DFT results

monoclinic ScY<sub>2</sub>Na<sub>3</sub>Se<sub>6</sub> (space group #12), T = 300 K | r2SCAN+rVV10 | cubic force at classical thermal amplitudes (% of harmonic) 19 | percent of heat-carrying phonon scattering due to four-phonon processes 11 | coherences' conductivity κ<sub>C</sub> as a percentage of total lattice thermal conductivity 8
tetragonal In<sub>2</sub>CuAgSe<sub>4</sub> (space group #82), CB electrons | r2SCAN + SOC (remark: The undoped crystal's own electrons and holes change the coefficient by 10 μV/K or more up to 10¹⁸ per cm³ at 600 K and up to 10¹⁹ at 900 K, and the second set's often at heavier doping and lower temperature too. Those values hang on the gap, and on giving electrons and holes the same relaxation time. r2SCAN usually makes a gap too narrow. HSE06 gives these bands a gap of 0.77 eV) | Seebeck coefficient S at T = 900 K and doping concentration 1e+18 cm⁻³ -90 uV/K | Seebeck coefficient S at T = 900 K and doping concentration 1e+19 cm⁻³ -106 uV/K